compound, symmetry, functional, result
Ge1 Pd5 Y1, P4/mmm, DFT (r2SCAN), energy above the convex hull 0.0 meV per atom; energy of cohesion 4.83 eV/atom; density of states at the Fermi level 0.14 per eV per atom; bare linear specific-heat coefficient γb 2.31 mJ/(mol K²); density ρ 9.81 g cm⁻³
Bi3 Ca4 F2 Sr2, I4/mmm, r2SCAN+rVV10, energy above the convex hull 78 meV per atom; energy of cohesion 3.88 eV/atom; density of states at the Fermi level 0.49 per eV per atom; bare linear specific-heat coefficient γb 12.6 mJ/(mol K²); density ρ 5.43 g cm⁻³; DFT+SOC formation energy -1.850 eV/atom
Np1 O12 Rb2 Ru3, P2, DFT (r2SCAN), energy above the convex hull 25 meV per atom; energy of cohesion 4.94 eV/atom; density of states at the Fermi level 0.23 per eV per atom; bare linear specific-heat coefficient γb 9.7 mJ/(mol K²); density ρ 5.50 g cm⁻³; DFT+SOC formation energy -1.688 eV/atom
Ag1 La2 Rh3 Sb4, P-4m2, DFT (r2SCAN), energy above the convex hull 37 meV per atom; energy of cohesion 4.58 eV/atom; density of states at the Fermi level 0.42 per eV per atom; bare linear specific-heat coefficient γb 9.9 mJ/(mol K²); density ρ 8.73 g cm⁻³; DFT+SOC formation energy -0.850 eV/atom
CrFeRh6, P4/mmm, DFT (r2SCAN), energy above the convex hull 11 meV per atom; energy of cohesion 5.23 eV/atom; density of states at the Fermi level 0.81 per eV per atom; bare linear specific-heat coefficient γb 15.28 mJ/(mol K²); density ρ 11.14 g cm⁻³
Ca16 Ga1 Mg12, Cm, DFT (r2SCAN), energy above the convex hull 70 meV per atom; energy of cohesion 2.01 eV/atom; density of states at the Fermi level 0.78 per eV per atom; bare linear specific-heat coefficient γb 53.1 mJ/(mol K²); density ρ 1.78 g cm⁻³
Bi1 Sb2 Sc6 Te3, C2/m, r2SCAN+rVV10, energy above the convex hull 36 meV per atom; energy of cohesion 4.61 eV/atom; density of states at the Fermi level 0.52 per eV per atom; bare linear specific-heat coefficient γb 14.5 mJ/(mol K²); density ρ 6.00 g cm⁻³; DFT+SOC formation energy -1.189 eV/atom
Ni2 Sr1, C2/m, DFT (r2SCAN), energy above the convex hull 105 meV per atom; energy of cohesion 3.64 eV/atom; density of states at the Fermi level 0.68 per eV per atom; bare linear specific-heat coefficient γb 4.80 mJ/(mol K²); density ρ 5.88 g cm⁻³